{"compound": "magnesium cadmium telluride MgCdTe2", "space_group": "Cm, #8", "method": "r2SCAN+rVV10", "ratio of bulk modulus to shear modulus": 3.05, "longitudinal sound velocity [km/s]": 3.48, "transverse sound velocity [km/s]": 1.66, "Debye velocity [km/s]": 1.87, "Θ_D [K]": 172, "glass limit of κ_lat [W/m-K]": 0.36}
{"compound": "intermetallic K3Na2SnBi3", "space_group": "Ibca, #73", "method": "r2SCAN+rVV10 shifted to the HSE06 gap", "refractive index at 589 nm for light polarized along a": 2.85, "refractive index along the b axis at 589 nm": 3.78, "refractive index n in the crystallographic c direction at λ = 589 nm": 2.83}
{"compound": "SrAg5In", "space_group": "I-4m2", "method": "r2SCAN", "remark": "metallic, and in good metals electrons carry most of the heat", "electronic part of the thermal conductivity at 300 K derived from the electrical resistivity via the W–F law [W/m-K]": 42, "ratio of bulk modulus to shear modulus": 3.33, "longitudinal sound velocity [km/s]": 3.45, "transverse sound velocity [km/s]": 1.60, "Debye velocity [km/s]": 1.80, "Θ_D [K]": 194, "glass limit of κ_lat [W/m-K]": 0.49}
{"compound": "scandium hafnium nitride Sc3Hf5N8", "space_group": "R-3m, #166", "system": "Mo at infinite dilution", "method": "r2SCAN", "solution energy of Mo relative to its pure element [eV]": 0.66, "E_sol(Mo) at the solubility limit [eV]": 0.81, "relaxation volume of the Mo solute [Å^3]": -3.2}
{"compound": "intermetallic La2Au4SnBi", "space_group": "P-3m1, #164", "method": "r2SCAN", "electron occupation of the 5d subshell per lanthanum atom": 2.2, "lanthanum 5d band centre (filled states only, Fermi level at zero) [eV]": -2.67, "electron occupation of the 4f subshell per lanthanum atom": 0.2, "lanthanum 4f band centre (filled states only, Fermi level at zero) [eV]": -2.32, "electron occupation of the 5d subshell per gold atom": 9.6, "gold 5d band centre (filled states only, Fermi level at zero) [eV]": -4.56}
{"compound": "Cu2CoMn3(PO4)6", "space_group": "P1, #1", "method": "r2SCAN+U", "shear modulus [GPa]": 50.2, "Young's modulus E [GPa]": 134, "Poisson's ratio (μ)": 0.34, "theoretical density [g/cc]": 3.65, "bulk modulus B [GPa]": 135, "A_U": 0.94}
{"compound": "MnP-type RhAs", "method": "PBEsol", "calculated band gap [eV]": 0.00, "experimental value": "band gap = 0 eV (B31, a metal, no gap)"}
{"compound": "Mg3Zr12Zn", "space_group": "P4/mmm", "method": "r2SCAN", "K_0 [GPa]": 83}
{"compound": "Y2Ni5Ga4", "space_group": "Fmmm", "method": "r2SCAN", "electron occupation of the 4d subshell per yttrium atom": 2.0, "yttrium 4d band centre (filled states only, Fermi level at zero) [eV]": -2.70, "electron occupation of the 3d subshell per nickel atom": 8.9, "nickel 3d band centre (filled states only, Fermi level at zero) [eV]": -2.10, "electron occupation of the 4s subshell per gallium atom": 1.2, "gallium 4s band centre (filled states only, Fermi level at zero) [eV]": -7.11}
{"compound": "lanthanum rhodium telluride La3Rh3Te4", "space_group": "I-43d, #220", "method": "r2SCAN", "ΔE_f [eV atom⁻¹]": -1.28}
{"compound": "Mn6CN2", "space_group": "I41/amd, #141", "method": "r2SCAN+rVV10", "largest local moment [μ_B]": 3.25, "spontaneous magnetization [T]": 0.00, "Fermi-level spin polarization magnitude [%]": 0.00, "lowest energy among non-FM spin configurations, referenced to FM [meV per magnetic atom]": -128.7}
{"compound": "Cs2YScSe4", "space_group": "P-3m1", "method": "r2SCAN+rVV10", "scandium electric field gradient (V_zz) [×10²¹ V/m²]": 0.83, "η_Q(Sc)": 0.00, "magnitude of the Sc quadrupole coupling constant [MHz]": 4.40, "highest nuclear quadrupole resonance frequency of scandium [MHz]": 0.943}
{"compound": "intermetallic Co3Rh", "space_group": "P63/mmc, #194", "method": "r2SCAN", "average net Bader charge per Co atom [e]": 0.18, "average net Bader charge per Rh atom [e]": -0.53}
{"compound": "rubidium thorium sulfide Rb2ThS3", "space_group": "C2/m, #12", "method": "r2SCAN+rVV10", "volume per atom [Å3/atom]": 30.9}
{"compound": "AcTiO3Cl", "space_group": "C2/m, #12", "method": "r2SCAN", "average net Bader charge per Ac atom [e]": 2.30, "average net Bader charge per Ti atom [e]": 2.34, "average net Bader charge per O atom [e]": -1.28, "average net Bader charge per Cl atom [e]": -0.81}
{"compound": "cobalt manganese oxide CoMn5O12", "space_group": "C2/m, #12", "method": "r2SCAN+U+rVV10", "root-mean-square displacement of Co along one axis at 0 K [Å]": 0.035, "root-mean-square displacement of Mn along one axis at 0 K [Å]": 0.036, "root-mean-square displacement of O along one axis at 0 K [Å]": 0.050}
{"compound": "monoclinic ZrO2", "space_group": "P21/c", "system": "Ga on Zr's site next to La on Zr's site", "method": "HSE06", "remark": "the host may rearrange around Ga_Zr–La_Zr(0)", "binding energy of the complex (energy cost of separating the pair) for (Ga_Zr–La_Zr)^{×} from Ga_Zr^{×} + La_Zr^{×} [eV]": 1.98}
{"compound": "KSnPS4", "space_group": "P21/c", "system": "self-trapped hole", "method": "r2SCAN", "trapping energy E_trap [eV]": 0.36, "energy level above the valence band maximum [eV]": 1.16, "strain energy of the distorted lattice [eV]": 0.80, "barrier height for site-to-site hopping [eV]": 0.23}
{"compound": "Rb4Y3PuO8", "space_group": "R-3m", "method": "r2SCAN", "magnetic moment per atom [μB per atom]": 0.31}
{"compound": "intermetallic Nb6VZn", "space_group": "I4/mmm, #139", "method": "r2SCAN", "average volume of niobium atoms by Bader partitioning [Å^3]": 17.8, "average volume of vanadium atoms by Bader partitioning [Å^3]": 14.1, "average volume of zinc atoms by Bader partitioning [Å^3]": 16.3}
{"compound": "Bi3(TeO6)(BO3)", "space_group": "P63, #173", "system": "tellurium vacancy", "method": "DD-RSH-CAM", "double acceptor level (-1/-2) above E_v [eV]": 2.27, "double acceptor level (-1/-2) below E_c [eV]": 2.57, "triple acceptor level (-2/-3) above E_v [eV]": 2.40, "triple acceptor level (-2/-3) below E_c [eV]": 2.44, "transition level (-3/-6) above E_v [eV]": 2.65, "transition level (-3/-6) below E_c [eV]": 2.20}
{"compound": "RbNbOBr2Cl2", "space_group": "C2, #5", "method": "r2SCAN+rVV10", "ΔE_f [eV atom⁻¹]": -1.91}
{"compound": "intermetallic Nb4Pt", "space_group": "Fmmm, #69", "system": "neutral antisite niobium on the platinum sublattice, supercell of 35 atoms", "method": "r2SCAN", "average displacement of first-nearest-neighbor atoms away from the defect site [Å]": 0.022, "largest host-atom relaxation distance [Å]": 0.118}
{"compound": "LaRuPO", "space_group": "P4/nmm, #129", "method": "r2SCAN", "partial DOS of La 5d states at E_F per eV and La atom": 0.12, "partial DOS of La 4f states at E_F per eV and La atom": 0.026, "partial DOS of Ru 4d states at E_F per eV and Ru atom": 0.62, "partial DOS of P 3p states at E_F per eV and P atom": 0.26, "partial DOS of O 2p states at E_F per eV and O atom": 0.030}
{"compound": "B19 MoIr", "method": "PBEsol with spin–orbit coupling", "ħω_ph at 50% of cumulative ρ(77 K) [meV]": 20}
{"compound": "intermetallic FeRhIr4", "space_group": "Pmmm, #47", "method": "r2SCAN", "interband part of Im ε(ω) at a photon energy of 3 eV": 19, "interband part of Im ε(ω) at a photon energy of 5 eV": 6.8}
{"compound": "intermetallic Zr2Pt2GaBi", "space_group": "I-42d, #122", "system": "tellurium at the bismuth position, at the chemical potential limit most favorable to the defect", "method": "r2SCAN with HSE06 band edges", "remark": "further charges may be stable", "defect formation energy ΔH_D,q (q = +1, E_F = E_V) [eV]": -0.29, "defect formation energy ΔH_D,q (q = 0, E_F = E_V) [eV]": 0.94}
{"compound": "intermetallic V3Mo2", "space_group": "R-3m, #166", "system": "at 6 gigapascals", "method": "mBEEF", "volume per atom [Å3/atom]": 13.6}
{"compound": "Sb2Te(0001)/InGaZnO4(11-20)", "method": "r2SCAN+rVV10", "remark": "this method failed a lab check: work of separation", "work of separation [J/m2]": 0.52}
{"compound": "Sr4SbPO", "space_group": "I4mm, #107", "system": "p-type transport", "method": "r2SCAN with spin–orbit coupling", "absolute Seebeck coefficient S(T = 600 K) at doping level N = 1e+18 cm⁻³ [uV/K]": 576, "absolute Seebeck coefficient S(T = 600 K) at doping level N = 1e+19 cm⁻³ [uV/K]": 378, "absolute Seebeck coefficient S(T = 600 K) at doping level N = 1e+20 cm⁻³ [uV/K]": 192, "absolute Seebeck coefficient S(T = 600 K) at doping level N = 1e+21 cm⁻³ [uV/K]": 70}
{"compound": "scandium manganese ruthenium germanide Sc3Mn2RuGe3", "space_group": "Amm2, #38", "method": "r2SCAN", "ΔE_f [eV atom⁻¹]": -0.74}
{"compound": "MnCoAl2", "space_group": "P4/mmm", "method": "r2SCAN", "K_0 [GPa]": 119}